{"formula": "Ba4NiTc2O12", "sg": "R-3m", "xc": "r2SCAN+U", "effective hole mass parallel to the ab plane [m_0]": 2.0, "m*h,∥c [m_0]": 8.2}
{"formula": "MnCo4Ni", "sg": "P2/m, monoclinic", "xc": "r2SCAN", "density ρ [g cm⁻³]": 8.589, "mean nearest-neighbour (NN) spacing [Å]": 2.459, "unit cell dimension a [Å]": 4.276, "b lattice parameter [Å]": 2.574, "cell parameter along the c axis [Å]": 6.144, "β (conventional cell) [degrees]": 92.75}
{"formula": "U3ReO12", "sg": "Im-3m, cubic", "case": "(110) in-plane biaxial strain of +0.75%", "xc": "r2SCAN", "mean in-plane stress σ∥ (positive = tensile) [GPa]": 1.671}
{"formula": "In2SnBr6", "sg": "R3, rhombohedral", "case": "(10-11) facet", "xc": "r2SCAN+rVV10", "surface energy σ [J/m^2]": 0.15}
{"formula": "FeSi2", "sg": "Cmce", "xc": "r2SCAN+D4", "magnetization M [μB/atom]": 0.00}
{"formula": "CrSbSe3", "sg": "Pnma, orthorhombic", "xc": "r2SCAN+rVV10", "rms displacement u_rms of Se along [100] at T = 298 K [Å]": 0.109, "b-axis RMS displacement of Se at 298 K [Å]": 0.089, "u_rms,∥c(Se, 298 K) [Å]": 0.099}
{"formula": "ZrBr4", "sg": "C2/c, monoclinic", "xc": "r2SCAN+rVV10", "dNN(Zr–Br) [Å]": 2.48}
{"formula": "Fr5AgO2Se", "sg": "P4/mmm, tetragonal", "xc": "r2SCAN+rVV10", "silver electric field gradient (Vzz) [×10²¹ V/m²]": -27.3, "η of the EFG at Ag": 0.00, "oxygen electric field gradient (Vzz) [×10²¹ V/m²]": 8.95, "η of the EFG at O": 0.00, "abs(CQ) for O [MHz]": 5.54, "frequency of the uppermost O NQR line [MHz]": 1.66}
{"formula": "NaLuPo2", "sg": "R-3m", "case": "+2.4% uniaxial strain along [11-20]", "xc": "vdW-DF-C09", "strain energy per atom [meV/atom]": 2.996, "uniaxial normal stress (compression negative) [GPa]": 1.232}
{"formula": "CsReO4", "sg": "Cmc21", "xc": "PBE0", "magnetization M [μB/atom]": 0.00}
{"formula": "Ni3Zn", "sg": "I4/mmm, tetragonal", "xc": "r2SCAN", "saturation magnetic polarisation Js [T]": 0.41, "spin polarization P at the Fermi energy [%]": -62}
{"formula": "CaGeO3 wollastonite", "sg": "P-1", "case": "interstitial H, in the growth that favours it most", "xc": "r2SCAN with HSE06 band edges", "formation energy (charge +1, Fermi level at VBM) [eV]": -2.53, "formation energy (charge -1, Fermi level at VBM) [eV]": 5.50}